Calculations on bismuth selenide (R-3c) with r2SCAN+D4 yield a net magnetization of 0.00 μB/atom.
Calculations on FeCo4Ni2Pd (Pm) with GGA-PBEsol yield a net magnetization of 1.37 μB/atom.
With optB86b-vdW, we obtain for K2MnI6 (Fm-3m) a net magnetization of 0.35 μB/atom.
With r2SCANh, we obtain for AgSbTe (Pnma) a net magnetization of 0.00 μB/atom.
With r2SCAN+rVV10, we obtain for C9H14EuN3O10S3 (P-1) a net magnetization of 0.15 μB/atom.
Calculations on NbCo4Ag (F-43m) with r²SCAN yield a net magnetization of 0.97 μB/atom.
With r²SCAN, we obtain for Hf2Ti3Fe8Sb3 (Pm-3m) a net magnetization of 0.00 μB/atom.
With MGGAC, we obtain for CrCd3Te4 (P-43m) a net magnetization of 0.50 μB/atom.
Calculations on ZrRhZn4 (F-43m) with r²SCAN yield a net magnetization of 0.17 μB/atom.
With PBEsol+SOC, we obtain for CaCuF6 (R-3) a net magnetization of 0.12 μB/atom.
With r2SCAN+U, we obtain for Pb2CrTaO6 (Fm-3m) a net magnetization of 0.00 μB/atom.
With PBEsol+SOC, we obtain for Fe2GaC (C2/m) (remark: not the ground state) a net magnetization of 0.51 μB/atom.